First-principles data

ZrPtSb₂Br₂ (Pm), 2D sheet, 2-layer stack by rVV10 (remark: doubtful: the cells may differ in a second way, such as a distortion that only some of them made, so their differences needn't come from the stated change) => cleavage energy Ecl 0.00 J m-2
ordered BiSbSe₁.₅Te₁.₅ (Pm), 2D sheet, 1-layer by PBE+D3(BJ) => cleavage energy Ecl 0.44 J m-2
1T-TiSe2 (P-3m1), sheet, 1 layer by DFT-LDA => cleavage energy Ecl 0.30 J m-2
rhombohedral boron nitride, 2D sheet, 2-layer stack by vdW-DF2 => cleavage energy Ecl 0.43 J m-2
ReSTe (P6₃mc), 2D sheet, 1-layer by PBE+D3(BJ) => cleavage energy Ecl 0.68 J m-2
SnPtSe₄ (C2/m), 2D sheet, 2-layer stack by PBE+D3(BJ) => cleavage energy Ecl 0.43 J m-2
MoSSe (Pm), 2D sheet, 2-layer stack by PET-MAD-S 1.6+D3(BJ) (machine-learned potential) => cleavage energy Ecl 0.46 J m-2
NbS2 (P-3m1), sheet, 3 layers by PBE+D3(BJ) => cleavage energy Ecl 0.65 J m-2
ordered SnS₁.₅Se₀.₅ (Pmn2₁), 2D sheet, 1-layer by DFT-LDA => cleavage energy Ecl 0.29 J m-2
ordered Hf₀.₇₅Ti₀.₂₅Se₂ (C2/m), 2D sheet, 2-layer stack by PET-MAD-S 1.6+D3(BJ) (machine-learned potential) => cleavage energy Ecl 0.37 J m-2
ε-gallium telluride, 2D sheet, 1-layer by PBE+D3(BJ) => cleavage energy Ecl 0.31 J m-2
WSSe (P3̄m1), 2D sheet, 2-layer stack by PET-OMAD-S+D3(BJ) (machine-learned potential) => cleavage energy Ecl 0.94 J m-2
2H-tantalum disulfide (P6₃/mmc), 2D sheet, 1-layer by rev-vdW-DF2 => cleavage energy Ecl 0.43 J m-2
AgP2BiSe6 (R-3), sheet, 3 layers by r2SCAN+rVV10 => cleavage energy Ecl 0.28 J m-2
BAs (P63/mmc), sheet, 1 layer by rev-vdW-DF2 => cleavage energy Ecl 0.30 J m-2
3R-molybdenum diselenide, 2D sheet, 4-layer stack by PBE+D3(BJ) => cleavage energy Ecl 0.58 J m-2